We ran DFT-r2SCAN on a (10-10) slab of hexagonal Be2ZnS3 (P6_1, #169) and found that its surface energy is 0.57 J m⁻².
We ran r²SCAN+rVV10 on a (001) slab of monoclinic potassium trivanadate (KV3O8) (P2_1/m, #11) and found that its surface energy is 0.30 J m⁻².
We ran r²SCAN+U on a (100) slab of monoclinic lithium manganese sulfate (top layer O (out of SO), then S (out of SO) and O) and found that its surface energy is 0.56 J m⁻².
We ran r²SCAN+rVV10 on the (10-11) surface of Sr3Te2Se (P-3m1) (ending in half a plane of Se over Sr) and found that its surface energy is 0.69 J m⁻².
We ran r²SCAN+rVV10 on the (011) surface of CHKN2 (P212121) (ending in H over NH) and found that its surface energy is 0.30 J m⁻².
We ran HISS on a (101) slab of tetragonal CuTiHf (P4/mmm, #123) (11.7 Å thick layer) (remark: doubtful: it includes the strain energy of another functional's geometry) and found that its surface energy is 2.39 J m⁻².
When a (001) slab of orthorhombic AlIr4Sc3 (Pmmm, #47) is calculated with DFT-r2SCAN, the surface energy is 2.13 J m⁻².
When the (021) surface of Y2Si (Cmcm) is calculated with DFT-PBEsol, the surface energy is 1.10 J m⁻².
We ran DFT-PBEsol on a (111) slab of Cu3Au-type Pd3Mn (4.4 Å thick layer) and found that its surface energy is 1.70 J m⁻².
We ran EAM (force field) on a (100) slab of orthorhombic Ag2Pd (Pnma, #62) (11.5 Å thick layer) and found that its surface energy is 1.32 J m⁻².
We ran DFT-r2SCAN on the (100) surface of SrCaTiNbO6 (F-43m) and found that its surface energy is 1.22 J m⁻².
We ran r²SCAN+rVV10 on a (11-20) slab of rhombohedral ZrY3O6 (R-3, #148) (remark: may be polar) and found that its surface energy is 1.23 J m⁻².